MnIrAs (space group F-43m) | r²SCAN | signed distance to the hull of all other phases (positive above): 127 meV atom⁻¹ | density of states at the Fermi energy: 0.42 per eV per atom
C14H26N2O10 (space group P1) | r2SCAN+rVV10 | energy above hull (E_hull): 146 meV atom⁻¹ | cohesive energy: 4.50 eV atom⁻¹ | crystallographic density Dx: 1.53 g/cm^3
Cd4Cu2S5O (space group C2/m) | PBEsol+DMFT | largest screened d-shell local moment in the paramagnetic phase: 0.023 μB | largest instantaneous d-shell moment m_inst: 0.548 μB | quasiparticle mass enhancement: 1.034
C6H13N3O11P2Zn2 (space group P-1) | r2SCAN+rVV10 | minimum H–O interatomic distance: 0.97 angstrom | minimum N–H interatomic distance: 1.03 angstrom | minimum H–C interatomic distance: 1.08 angstrom | minimum C–O interatomic distance: 1.25 angstrom | nearest-neighbour spacing d(C–C): 1.37 angstrom | minimum P–O interatomic distance: 1.52 angstrom
amorphous (Li2O)0.05(GeO2)0.95 | r2SCAN+rVV10 (remark: a learned potential made the glass; the cells have voids) | average Ge Born effective charge Z*: 3.25 e | average Li Born effective charge Z*: 1.08 e | average O Born effective charge Z*: -1.64 e
MoCuAl2 (space group P4/mmm) | r²SCAN | G: 95.4 GPa | Young modulus: 239 GPa | Poisson's ratio (μ): 0.25 | crystallographic density Dx: 6.35 g/cm^3 | K: 161 GPa | universal anisotropy: 0.22
Al2B3As3Sb2 (space group Imm2), under an applied pressure of 8 GPa | HSE | cell volume per atom: 18 Å^3/atom
BaCaIn2Sn2 (space group P-3m1) | r²SCAN | formation energy: -0.6 eV atom⁻¹